Calculated properties

[HSE06+D3] Te2As2Se [R-3m], sheet, 2 layers: cleaving energy = 0.3 J/m²
[PBEsol+DMFT at 600 K with a fixed double counting] D019 PtCo3 [P6_3/mmc]: magnetic-ion contribution to the states at the poorer edge of the DMFT gap (0 if there is no gap or a wide band sets it) = 0.00 %, DMFT lasting moment m averaged over the Co sites = 0.95 Bohr magnetons
[r2SCAN] MoVNb4 [P-3m1]: mean atomic volume = 17 Å^3/atom
[r2SCAN + SOC] ZnAgAsS3 [Cc], electrons in the conduction band: peak thermoelectric power factor per relaxation time at room temperature for a thermopower magnitude of 100 μV/K or more = 18 ×10¹⁰ W/(m K² s)
[r2SCAN] scheelite lutetium orthovanadate, +0.5% isotropic strain within the (110) plane: frequency of the lowest Γ-point optical mode (negative values denote imaginary frequencies) = 111.4 1/cm, average ε_∞ = 4.826, mean long-wavelength refractive index = 2.197
[r2SCAN] InAuPtLa [F-43m]: N(E_F) including spin-orbit coupling = 0.55 per eV per atom
[r2SCAN shifted to the HSE06 gap] La3CsF10 [Fm-3m]: static refractive index n(0) = 1.54, electronic contribution to the dielectric constant = 2.38, 589 nm refractive index = 1.55, ν_d = 90, absorption threshold for vertical transitions at α = 1 μm⁻¹ = 9.11 eV, calculated E_onset − E_g = 0.22 eV
[r2SCAN] Sn2ZrHf5Ge [Amm2], under uniaxial strain of -1.2% in the [010] direction: density of states within about 0.2 eV of the Fermi energy = 0.342 states/eV per atom, strain energy = 1.702 meV atom⁻¹, uniaxial stress (tension positive) = -2.101 GPa
[HSE06] ThNaCsCl6 [P-31c]: calculated E_g^dir = 6.82 eV, calculated E_g (with SOC) = 6.72 eV, calculated direct band gap with SOC = 6.74 eV
[r2SCAN] NiTiAs [P-62m]: maximum integrated spin magnetization within an atomic sphere = 0.59 Bohr magnetons
[r2SCAN+U] NiNb2Te2O10 [P-1]: distance to the convex hull = 10 meV atom⁻¹, theoretical density = 5.73 g/cm³, energy of formation including the spin-orbit interaction = -2.037 eV/atom
[r2SCAN+rVV10] Ga5La3Cs2Si4 [C2/m]: average surface energy γ_avg of the Wulff particle = 0.24 J/m², proportion of the equilibrium particle surface occupied by the dominant facet type = 78 %, flatness of the equilibrium crystal habit = 6.61, particle elongation (Gibbs–Wulff construction) = 1.02, equilibrium morphology sphericity = 0.53, formation energy at a particle size of 5 nm = -0.409 eV/atom